BaCaBi4O8 (R3m, #160) by DFT (r2SCAN) → valence-band hole effective mass within the ab plane 1.9 mₑ, hole effective mass along the c axis 3.0 mₑ
AlTi2VO6 (P1, #1) by r²SCAN+U → hole mass along an axis tilted 6° from [101] 5.2 mₑ, hole effective mass mh* at 7° from the b* axis 7.7 mₑ, hole mass along an axis tilted 9° from [10−1] 36 mₑ
FrPN2 (C2/c, #15) by DFT (r2SCAN) → hole effective mass along the c axis 0.81 mₑ, mh* normal to the bc plane 7.8 mₑ
Ta2Ru3Ge2 (R3m) by DFT (r2SCAN) → valence-band hole effective mass within the ab plane 0.39 mₑ, hole effective mass along the c axis 2.0 mₑ
Na2Mn(NH2)4 (P21/c, #14) by DFT (r2SCAN) → mh* (3° from c*) 2.0 mₑ, hole effective mass mh* at 3° from [100] 12 mₑ
SrSc2Se4 (Cmcm, #63) by r²SCAN+rVV10 → hole effective mass along the c axis 0.40 mₑ, m*h,b 1.1 mₑ, effective hole mass parallel to a 1.4 mₑ
RbLiPbO3 (P21/m, #11) by DFT (r2SCAN) → m*h,b 3.6 mₑ, mh* (9° from c*) 4.2 mₑ, hole effective mass mh* at 9° from [100] 23 mₑ
KCoSnO4 (P2/m) by r²SCAN+U → hole effective mass mh* at 8° from [100] 1.4 mₑ, m*h,b 3.2 mₑ, mh* (8° from c*) 12 mₑ
La3CeO4Cl4 (Pmm2) by r²SCAN+U → effective hole mass parallel to a 14 mₑ
CsKFe2Br8 (P-1, #2) by r²SCAN+U+rVV10 → effective hole mass along a direction 29 degrees from the crystallographic b axis 2.2 mₑ, hole effective mass at 6° from the normal to the bc plane 4.9 mₑ, hole mass along an axis tilted 4° from [011] 11 mₑ
C16H12N2S3 (P-1) by r²SCAN+rVV10 → hole mass along an axis tilted 8° from [1−10] 4.8 mₑ, hole mass along an axis tilted 21° from [110] 11 mₑ
C7H13N3O3 (P21, #4) by r²SCAN+rVV10 → m*h,b 11 mₑ
RbPuV2O8 (C2/m, #12) by DFT (r2SCAN) → m*h,b 1.2 mₑ, effective hole mass parallel to a 6.6 mₑ
NaCe2Ag3S6 (C2/m, #12) by DFT (r2SCAN) → hole effective mass along the c axis 1.3 mₑ, m*h,b 2.3 mₑ, mh* normal to the bc plane 2.4 mₑ
Tl3Re2NBr10 (I4/mmm, #139) by r²SCAN+rVV10 → valence-band hole effective mass within the ab plane 5.4 mₑ, hole effective mass along the c axis 4.6 mₑ
K2OsBr4Cl2 (C2/m, #12) by r²SCAN+rVV10 → m*h,b 1.3 mₑ, hole effective mass along the c axis 1.5 mₑ